Simulation summary

Calculations on ReSrO₃ (space group No. 62) with DFT-r2SCAN yield a volume of the unit cell (20 atoms) of 249.0 Å³ and a volume per atom of 12.45 Å³. Calculations on CsYbBr3 (space group Pnma) with r2SCAN+rVV10 yield a unit cell volume (Z = 4) of 716.8 Å³. With DFT-r2SCAN, we obtain for CaPd3 (space group I4/mmm) a cell volume V of 273.9 Å³ and a number of atoms in the cell of 16. With EAM (force field), we obtain for Al₂Co₃W (space group No. 123) (remark: doubtful: it relaxed to a cell whose proportions differ from the given one's by over 8%) a unit cell volume of 83.54 Å³, a number of formula units Z of 1 and a volume per atom of 13.92 Å³. With PET-MAD-S 1.6 (machine-learned potential), we obtain for Ge₂BiSbTe₂Se₃ (space group No. 8) a unit-cell volume of 535.5 Å³, a number of atoms in the cell of 18 and a volume per atom of 29.75 Å³. With r2SCAN+rVV10, we obtain for CoRuZrSc (space group No. 216) (remark: doubtful: a missing or small moment may come from starting with too little spin, or none) a volume of the conventional unit cell (Z = 4) of 256.4 Å³. Calculations on Ta4Co4Si7 (space group I4/mmm) with DFT-r2SCAN yield a unit cell volume (60 atoms) of 765.0 Å³ and a volume per atom of 12.75 Å³. Calculations on PtSr₂O₄ (space group No. 74) with r2SCAN+rVV10 yield a volume of the conventional unit cell (28 atoms) of 443.0 Å³ and a volume per atom of 15.82 Å³. With DFT-r2SCAN, we obtain for NbZr₆S₈ (space group No. 187) a volume of the conventional unit cell (15 atoms) of 278.2 Å³. Calculations on Al₃C (space group No. 166) with DFT-PBEsol yield a unit-cell volume (hexagonal axes, Z = 3) of 160.4 Å³. With DFT-HSE06, we obtain for TiMo₂HfN₂ (space group No. 6) a cell volume of 75.23 Å³ and a number of formula units Z of 1. Calculations on NbO₂ (space group No. 141) with MACE-MPA-0 (machine-learned potential) yield a unit cell volume (Z = 4) of 154.0 Å³. Calculations on H₂InIBr₄ (space group No. 1) with rVV10 yield a unit cell volume (8 atoms) of 234.7 Å³. Calculations on NbKO₃ (space group No. 148) with DFT-PBEsol yield a unit cell volume (hexagonal axes) of 450.7 Å³ and a number of atoms in the cell of 30. With r2SCAN+rVV10, we obtain for RuNiLaBaO₆ (space group No. 82) a volume of the unit cell (20 atoms) of 247.2 Å³. Calculations on Fe₂BiSbO₆ (space group No. 8) with PET-OMat-S (machine-learned potential) yield a unit cell volume of 287.2 Å³ and a number of formula units Z of 2. Calculations on wurtzite SnC with DFT-PBEsol yield a unit-cell volume (Z = 2) of 63.63 Å³ and a volume per atom of 15.91 Å³. Calculations on WHfSi (space group No. 62) with DFT-r2SCAN yield a volume of the conventional unit cell of 197.3 Å³, a number of atoms in the cell of 12 and a volume per atom of 16.44 Å³. Calculations on Mn₄La₂Sr₂O₁₁ (space group No. 139) with r2SCAN+U yield a unit cell volume of 470.8 Å³, a number of formula units Z of 2 and a volume per atom of 12.39 Å³. With SevenNet-l3i5+D3(BJ) (machine-learned potential), we obtain for MgCa₄Te₅ (space group No. 71) a conventional cell volume of 600.5 Å³, a number of atoms in the cell of 20 and a volume per atom of 30.03 Å³. Calculations on V₂Co₂Hf₃Si₅ (space group No. 25) with DFT-r2SCAN yield a volume of the unit cell of 197.8 Å³ and a number of atoms in the cell of 12. With DFT-r2SCAN, we obtain for SrZnIO6 (space group P312) a unit cell volume (Z = 1) of 125.7 Å³. With DFT-r2SCAN, we obtain for Cd₃Rh₅GdB (space group No. 10) a volume of the conventional unit cell (Z = 2) of 316.2 Å³ and a volume per atom of 15.81 Å³. Calculations on Pd₄TiHf₂P₄ (space group No. 6) with GAM yield a cell volume (11 atoms) of 171.8 Å³ and a volume per atom of 15.62 Å³. Calculations on AlSbTe (space group No. 6) with r2SCANh yield a volume of the conventional unit cell (6 atoms) of 215.8 Å³. Calculations on Cu₂Bi₂O₅ (space group No. 45) with r2SCAN+rVV10 yield a volume of the conventional unit cell of 476.6 Å³, a number of atoms in the cell of 36 and a volume per atom of 13.24 Å³. With DFT-PBEsol, we obtain for Cr2Tl (space group I4/mmm) a unit cell volume (Z = 2) of 87.72 Å³ and a volume per atom of 14.62 Å³. With DFT-r2SCAN, we obtain for In₂Ba₃S₅I₂ (space group No. 139) a cell volume V (24 atoms) of 735.8 Å³. With r2SCAN+D3(BJ)-ATM+SOC, we obtain for CdCu₂GeTe₄ (space group No. 121) a unit cell volume (16 atoms) of 452.6 Å³. With DFT-r2SCAN, we obtain for Ni₃Fe₂ (space group No. 123) a unit-cell volume (20 atoms) of 220.6 Å³. Calculations on Pd₂Se₃ (space group No. 59) with r2SCAN+rVV10 yield a volume of the conventional unit cell of 236.8 Å³, a number of atoms in the cell of 10 and a volume per atom of 23.68 Å³. Calculations on GaAl₃Ge₄Se₄ (space group No. 6) with rVV10 yield a cell volume V of 303.6 Å³ and a number of formula units Z of 1.